First-principles data

hexagonal GaMn2TiC2 (P63/mmc, hexagonal) by DFT (r2SCAN) => energy of formation -0.44 eV per atom